Calculated properties

GaAs, N(As)–V(Ga) complex; r2SCAN; trap level Et − Ev (−/2−): 0.27 eV; trap level Et − Ev (2−/3−): 0.51 eV
Ag2ScInO4 (P-3m1), N on O's site, site 2d at 1/3 2/3 0.41; HSE06 (remark: further charges may be stable); trap level Et − Ev (0/−): 0.92 eV; trap depth Ec − Et (0/−): 1.26 eV
BiSb3Te6 (#160), V(Sb), site 3a at 0 0 0.6; HSE06; trap level Et − Ev (0/−): 0.00 eV; trap depth Ec − Et (0/−): 0.54 eV; trap level Et − Ev (−/2−): 0.00 eV; trap depth Ec − Et (−/2−): 0.54 eV; trap level Et − Ev (2−/3−): 0.00 eV; trap depth Ec − Et (2−/3−): 0.54 eV
glassy Al42.86O42.86N14.29, C(O), mean over sites; r2SCAN (remark: the same calculation in HSE06 failed its lab check in oxides; a learned potential made the glass); trap level Et − Ev (0/2−): 2.08 eV; trap level Et − Ev (2+/−): 1.47 eV
NaCdAs (#62), Li(Cd); r²SCAN with HSE06 band edges; trap level Et − Ev (0/−): 0.02 eV; trap depth Ec − Et (0/−): 0.22 eV
ordered Ga0.25Al0.75As (#215), Al(i); r²SCAN with HSE06 band edges (remark: further charges may be stable); trap level Et − Ev (+/0): 1.88 eV; trap depth Ec − Et (+/0): 0.02 eV
La2Si2O7 (#1), C(O), site 1a at 0.56 0.63 0.11; r²SCAN with HSE06 band edges; trap level Et − Ev (4+/2+): 1.24 eV; trap depth Ec − Et (4+/2+): 4.92 eV; trap level Et − Ev (2+/+): 2.65 eV; trap depth Ec − Et (2+/+): 3.51 eV; trap level Et − Ev (−/2−): 3.85 eV; trap depth Ec − Et (−/2−): 2.31 eV
Hf3O3N2 (Cmcm), N vacancy; HSE06 (remark: further charges may be stable); trap level Et − Ev (3+/2+): 1.60 eV; trap depth Ec − Et (3+/2+): 2.97 eV; trap level Et − Ev (2+/+): 2.06 eV; trap depth Ec − Et (2+/+): 2.51 eV; trap level Et − Ev (+/0): 4.04 eV; trap depth Ec − Et (+/0): 0.54 eV